PdCuGa₄ in I4/mcm, No. 140; DFT-r2SCAN; energy above the hull (EAH) 66 meV/atom; atomisation energy per atom 3.44 eV atom⁻¹; total DOS at the Fermi energy 0.36 per eV per atom; band-structure Sommerfeld coefficient γ_band 5.10 mJ/(mol K²); mass per unit volume 7.84 g cm⁻³
Sr3Zn4Sn2 in C2/m; DFT-r2SCAN; energy above the hull (EAH) 40 meV/atom; atomisation energy per atom 2.46 eV atom⁻¹; total DOS at the Fermi energy 0.37 per eV per atom; band-structure Sommerfeld coefficient γ_band 7.92 mJ/(mol K²); mass per unit volume 5.23 g cm⁻³; formation enthalpy with spin-orbit coupling -0.483 eV atom⁻¹
Rh₃GeBi₂ in Cmc2₁, No. 36; DFT-r2SCAN; energy above the hull (EAH) 35 meV/atom; atomisation energy per atom 4.44 eV atom⁻¹; total DOS at the Fermi energy 0.50 per eV per atom; band-structure Sommerfeld coefficient γ_band 7.14 mJ/(mol K²); mass per unit volume 11.64 g cm⁻³; formation enthalpy with spin-orbit coupling -0.264 eV atom⁻¹
CoPdAs in P4/nmm, No. 129; DFT-r2SCAN; energy above the hull (EAH) 0.0 meV/atom; atomisation energy per atom 4.18 eV atom⁻¹; total DOS at the Fermi energy 0.19 per eV per atom; band-structure Sommerfeld coefficient γ_band 1.32 mJ/(mol K²); mass per unit volume 9.71 g cm⁻³